Q: What does HSE06 give for Sb substituting for Sn in Sn3In4O12 in #1 (position 1a, x/a = 0.4, y/b = 0.69, z/c = 0.86) (remark: further charges may be stable)?
A: The transition level above valence band (+1/0) is 2.75 eV and the transition level below conduction band (+1/0) is 0.00 eV.

Task: estimate the r2SCAN result for the (130) surface of La2AgN in Cmcm.
Answer: work function 2.80 eV

Q: What does DD-RSH-CAM with spin-orbit coupling give for SrSc2F8 in C2/m?
A: The theoretical excess of the least direct gap over the band gap by DD-RSH-CAM is 0.07 eV.

Task: estimate the r2SCAN result for Hf3N2 in #167.
Answer: colour CIELAB (L*) 70, colour CIELAB (a*) 2, colour CIELAB (b*) 8 and colour CIELAB (C*) 8

Task: estimate the r2SCAN result for GaAu2Y in #194.
Answer: permittivity at 633 nm (ε1) -2.3 and permittivity at 633 nm (ε2) 9.9

Q: What does r2SCAN+rVV10 shifted to the HSE06 gap give for AlNaK2P2 in #72?
A: The refractive index at 589 nm (along a) is 2.58, the refractive index at 589 nm (along b) is 2.58 and the refractive index at 589 nm (along c) is 2.67.

Task: estimate the r2SCAN+rVV10 result for AuKSe3 in #15.
Answer: energy above hull 47 meV/atom, cohesive energy 3.07 eV/atom, density 5.56 g/cm³ and formation energy with spin-orbit coupling -0.492 eV/atom

Q: What does r2SCAN give for Ta5Nb2Ni6 in R-3m?
A: The quadrupole coupling size (Ni) is 3.09 MHz and the highest NQR line (Ni) is 1.63 MHz.

Task: estimate the r2SCAN+rVV10 result for CsTl2BiBr6 in R3.
Answer: mean Bader charge (Cs) 0.86 e, mean Bader charge (Tl) 0.69 e, mean Bader charge (Bi) 1.54 e and mean Bader charge (Br) -0.63 e

Task: estimate the Stillinger-Weber (force field) result for Cd7STe6 in #160 ((0001)-plane biaxial strain: -0.5%).
Answer: volume 32.4 Å³/atom

Q: What does PBEsol give for Yb6O6Se2S in #162?
A: The mean electronic relative permittivity is 5.480, the onset of strong absorption (10 per μm) is 4.126 eV, the reflectance at 589 nm is 18.84 %, the refractive index at 589 nm is 2.534, the extinction coefficient at 589 nm is 0.000 and the refractive index at 193 nm is 3.128.

Task: estimate the r2SCAN result for a dilute Cu impurity in VTi7N8 in #225 (remark: it replaces Ti; with a chemical potential of -2.86 eV for the replaced atom).
Answer: heat of solution from its element 1.51 eV

Task: estimate the r2SCAN result for Ta2ON2 in #29.
Answer: volume 11.4 Å³/atom

Task: estimate the HSE06 result for Se on the Zn site in Zn3SeS2 in #9 (position 4a, x/a = 0.02, y/b = 0.41, z/c = 0.01).
Answer: transition level above valence band (+2/+1) 0.25 eV, transition level below conduction band (+2/+1) 2.73 eV, transition level above valence band (+1/0) 0.82 eV, transition level below conduction band (+1/0) 2.16 eV, transition level above valence band (0/-1) 2.07 eV and transition level below conduction band (0/-1) 0.91 eV

Q: What does r2SCAN give for Cu3Rh4Ge in #139?
A: The magnon bandwidth is 331 meV.

Task: estimate the r2SCAN result for Ba3GeO5 in #140.
Answer: mean electron effective mass 0.47 m_e

Q: What does r2SCAN+U give for CaPbCu2F8 in P4/mcc?
A: The theoretical band gap is 2.75 eV.

Task: estimate the r2SCAN result for Ag10In3 in P63/m.
Answer: nearest neighbours (Ag–Ag) 2.92 Å and nearest neighbours (Ag–In) 2.94 Å

Q: What does r2SCAN give for Sn2GaBa8 in #12?
A: The elastic constant (C44) is 13.1 GPa, the elastic constant (C55) is 6.8 GPa, the elastic constant (C66) is 13.9 GPa, the elastic constant (C15) is -2.4 GPa, the elastic constant (C25) is -0.9 GPa and the elastic constant (C35) is -0.7 GPa.

Task: estimate the r2SCAN+SOC result for ZnCd2PbF8 in #10.
Answer: valence spin splitting 0.00 meV, valence spin splitting coefficient α 0.00 eV Å, conduction spin splitting 0.00 meV and conduction spin splitting coefficient α 0.00 eV Å

Task: estimate the r2SCAN with HSE06 band edges result for an Au vacancy in KAuI4O12 in #5 (remark: further charges may be stable).
Answer: zero phonon line (electron capture at charge 0) 1.92 eV

Task: estimate the r2SCAN with HSE06 band edges result for In substituting for Cd in MoAl6Cd4O16 in #217 (under the most favorable growth conditions for the defect).
Answer: formation energy with Fermi level in mid gap -0.08 eV

Task: estimate the r2SCAN+rVV10 shifted to the HSE06 gap result for C30H26MnN4O4S2 in #2.
Answer: refractive index at long wavelengths 1.86, electronic permittivity 3.45, refractive index at 589 nm 1.94, birefringence at long wavelengths 0.349, birefringence at 589 nm 0.447 and onset of direct absorption at 1 per μm 3.26 eV

Task: estimate the r2SCAN result for Cu3Au2Al2 in C2/m.
Answer: elastic constant (C44) 71.1 GPa, elastic constant (C55) 49.9 GPa, elastic constant (C66) 78.9 GPa, elastic constant (C15) 3.0 GPa, elastic constant (C25) -2.0 GPa and elastic constant (C35) -4.9 GPa

Task: estimate the HISS result for W3TiC4 in P-6m2.
Answer: net magnetic moment 0.06 μB/atom

Q: What does PBEsol give for the (11-20) surface of CoNi2InSb in P-6m2 (8.2 Å film)?
A: The density of states within about 0.2 eV of the Fermi level is 0.898 states/eV per atom, the spin polarisation near the Fermi level is -22.96 % and the largest spin moment on one atom is 0.866 μB.

Task: estimate the r2SCAN result for Y4SnCBi in #63.
Answer: bulk modulus 69 GPa

Q: What does r2SCAN+rVV10 give for a-In0.47Sn0.3Zr0.23O1.765 (remark: a learned potential made the glass)?
A: The electronic dielectric constant is 4.44 and the static dielectric constant is 17.5.

Q: What does r2SCAN+rVV10 give for LaZrSb in P4/nmm?
A: The nearest neighbours (Zr–Sb) is 3.03 Å and the nearest neighbours (La–Sb) is 3.27 Å.

Task: estimate the HSE06 result for ordered K0.5Li0.5CuBr2 in #23.
Answer: theoretical smallest direct gap 4.309 eV

Experimentally, the interface of InSb with CdTe has a valence band offset of 0.87 eV (InSb's edge is the higher).
Q: What does r2SCAN+rVV10 with dielectric-dependent hybrid r2SCAN band edges give for F-43m indium antimonide (100) on F-43m cadmium telluride (100), coincidence cell 2?
A: The valence offset (film less substrate) is 0.63 eV.

Task: estimate the PBEsol result for SnIn4Ni3 in #99 (remark: doubtful).
Answer: density of states within about 0.2 eV of the Fermi level 0.479 states/eV per atom